Calculated properties

Formula	Symmetry	Method	Result
CsCl-type AlIr	-	PBEsol	unit cell volume (2 atoms) 26.71 Å³; volume per atom 13.35 Å³
MoWTeSSe2	Pm, no. 6	r2SCAN+D3(BJ)	unit cell volume 253.0 Å³; number of formula units Z 2; volume per atom 21.08 Å³
CrReB2	Amm2, no. 38	OFR2	unit cell volume (8 atoms) 72.96 Å³
Mg2RaSeS2	Immm, no. 71	HSE06	unit cell volume 298.3 Å³; number of formula units Z 2
Hg6Sn2Se6TeS	Imm2, no. 44	r²SCAN	unit cell volume 789.3 Å³; number of atoms in the cell 32
ordered Hg0.75Zn0.25Te	Fmm2, no. 42	Stillinger-Weber (force field)	unit cell volume 1034 Å³; number of atoms in the cell 32
Cd4S3Te	Cm	r2SCAN+rVV10	unit cell volume (16 atoms) 435.3 Å³
BiCo2CuO4	C2/m, no. 12	MACE-MPA-0 (machine-learned potential)	unit cell volume 194.8 Å³; number of formula units Z 2
PbTiTe3	Amm2	PBE	unit cell volume 335.7 Å³; number of atoms in the cell 10
WSeTe	C2/m, no. 12	vdW-DF-cx	unit cell volume (Z = 4) 281.7 Å³
AgPt3Zr2Sb3	Imm2, no. 44	r2SCAN+rVV10	unit cell volume (Z = 2) 386.5 Å³; volume per atom 21.47 Å³
PbSnSSe	C2/m	SevenNet-0 (machine-learned potential)	unit cell volume (Z = 4) 439.9 Å³
NH4Fe(HCO2)Cl2	C2/c, no. 15	r2SCAN+U+rVV10	unit cell volume (Z = 4) 568.3 Å³; volume per atom 11.84 Å³
InPb2CsO6	Cmcm, no. 63	r2SCAN+rVV10	unit cell volume 812.0 Å³; number of formula units Z 4
Zn2Ni3Hf3	P6_3/mcm, no. 193	r²SCAN	unit cell volume (Z = 2) 243.4 Å³; volume per atom 15.21 Å³
Cs2AsCl5	Cmcm, no. 63	r2SCAN+rVV10	unit cell volume 1088 Å³; number of formula units Z 4; volume per atom 34.01 Å³
Cs2H2FBr3	Fmm2, no. 42	vdW-DF3-opt2	unit cell volume 986.5 Å³; number of atoms in the cell 32
RuNiCaGe2	I-4m2, no. 119	MACE-MPA-0 (machine-learned potential)	unit cell volume 175.8 Å³; number of atoms in the cell 10; volume per atom 17.58 Å³
Bi5Sb3Te12	Pm, no. 6	PBEsol	unit cell volume (Z = 1) 656.4 Å³
Zn2Ge3O8	P4332	r²SCAN	unit cell volume (Z = 4) 557.4 Å³
ordered Ga0.375Al0.625As	P3m1, no. 156	PBE	unit cell volume 379.7 Å³; number of atoms in the cell 16
Ca2Au3	Immm	r²SCAN	unit cell volume 231.0 Å³; number of formula units Z 2
RbCoF6	R-3m	SCAN+rVV10	unit cell volume (hexagonal axes) 336.8 Å³; number of atoms in the cell 24; volume per atom 14.03 Å³
potassium palladium(II) chloride (K2PdCl4)	P4/mmm, no. 123	r2SCAN+rVV10	unit cell volume 196.4 Å³; number of formula units Z 1; volume per atom 28.06 Å³
TiScSi	P4/nmm, no. 129	PBEsol	unit cell volume (6 atoms) 105.6 Å³; volume per atom 17.60 Å³
Ca2RhO3	Immm	r²SCAN	unit cell volume (Z = 2) 155.0 Å³
Al3GaN2P2	P3m1, no. 156	PBEsol	unit cell volume (8 atoms) 122.1 Å³; volume per atom 15.26 Å³
GaBiAu2O4	P-3m1, no. 164	MACE-MPA-0 (machine-learned potential)	unit cell volume 124.1 Å³; number of formula units Z 1; volume per atom 15.51 Å³
ordered Sc0.5Al0.5N	Pna2_1, no. 33	RPBE	unit cell volume (16 atoms) 201.1 Å³
zirconium monosilicide (ZrSi)	Cmmm, no. 65	r²SCAN	unit cell volume (Z = 2) 73.16 Å³; volume per atom 18.29 Å³
CdSiSbAs	I2_12_12_1, no. 24	PET-OMat-S+D3(BJ) (machine-learned potential)	unit cell volume (Z = 4) 428.5 Å³
radium telluride (RaTe)	Fm-3m, no. 225	r²SCAN	unit cell volume 383.6 Å³; number of formula units Z 4